DFT-r2SCAN predicts that Pt4GaSn in P4/mmm has a unit cell volume (Z = 1) of 107.6 Å³.
DFT-r2SCAN gives Rb2AsBr5 in I4mm, tetragonal a conventional cell volume (Z = 2) of 591.2 Å³ and a volume per atom of 36.95 Å³.
GFN1-xTB (tight binding) gives Ag in Fm-3m a cell volume of 75.71 Å³ and a number of atoms in the cell of 4.
DFT-HSE06 predicts that KCuC2 in P4/mmm, tetragonal has a cell volume (4 atoms) of 92.17 Å³.
optB88-vdW gives LaFeCuAl5 in Imm2 a cell volume (16 atoms) of 285.0 Å³.
DFT-r2SCAN gives double perovskite NaLa2RuO6 a volume of the unit cell of 266.4 Å³ and a number of atoms in the cell of 20.
DFT (LDA) gives simple cubic Bi a conventional cell volume of 32.79 Å³ and a number of atoms in the cell of 1.
DFT-r2SCAN gives Cu2Ga4AsPSe4 in C222, orthorhombic a volume of the unit cell (24 atoms) of 521.3 Å³ and a volume per atom of 21.72 Å³.
DFT (LDA) gives In2GaPAs2 in Imm2, orthorhombic a unit cell volume (12 atoms) of 300.5 Å³ and a volume per atom of 25.04 Å³.
DFT (LDA) gives AgBiO2 in C2/m, monoclinic a unit cell volume of 279.8 Å³ and a number of atoms in the cell of 16.
DFT-r2SCAN gives Pd7CuP2 in I4/mmm, tetragonal a unit cell volume of 295.4 Å³ and a number of atoms in the cell of 20.
DFT-PBEsol predicts that HfAuZn in P-6m2, hexagonal has a unit cell volume of 50.98 Å³, a number of atoms in the cell of 3 and a volume per atom of 16.99 Å³.
DFT-PBEsol predicts that Rh2PtCuAl4 in R-3m has a unit cell volume (hexagonal axes, Z = 3) of 320.8 Å³.
DFT-PBEsol gives As2S3 in P21/m a unit cell volume (Z = 2) of 213.5 Å³.
MEAM (force field) predicts that Fe3CoMn3 in Cm, monoclinic has a unit cell volume of 166.1 Å³ and a number of formula units Z of 2.
r2SCAN+rVV10 gives Cd3Zn2Te5 in I-4m2, tetragonal a unit-cell volume of 638.2 Å³, a number of formula units Z of 2 and a volume per atom of 31.91 Å³.